DFT results

r2SCAN gives monoclinic In2Au8Sb [C2/m] an EFG tensor eigenvalue Vzz for In of 15.7 ×10²¹ V/m², an indium electric field gradient (EFG) asymmetry parameter of 0.15, an unsigned quadrupole coupling constant (QCC) of In of 294 MHz, a highest pure quadrupole resonance frequency of indium of 48.8 MHz, an EFG tensor eigenvalue Vzz for Sb of -15.6 ×10²¹ V/m² and an antimony electric field gradient (EFG) asymmetry parameter of 0.52.
r2SCAN predicts that monoclinic Pd2NiSe4 [C2/m] has an EFG tensor eigenvalue Vzz for Ni of 2.90 ×10²¹ V/m², a nickel electric field gradient (EFG) asymmetry parameter of 0.92, an unsigned quadrupole coupling constant (QCC) of Ni of 11.4 MHz and a highest pure quadrupole resonance frequency of nickel of 6.45 MHz.
r²SCAN+rVV10 gives Ba8Rh2Ir [C2/m] an EFG tensor eigenvalue Vzz for Rh of -5.14 ×10²¹ V/m².
r2SCAN gives FeCo2 [I4/mmm] an EFG tensor eigenvalue Vzz for Fe of 0.42 ×10²¹ V/m², an iron electric field gradient (EFG) asymmetry parameter of 0.00, an EFG tensor eigenvalue Vzz for Co of 0.82 ×10²¹ V/m², a cobalt electric field gradient (EFG) asymmetry parameter of 0.00, an unsigned quadrupole coupling constant (QCC) of Co of 8.37 MHz and a highest pure quadrupole resonance frequency of cobalt of 1.79 MHz.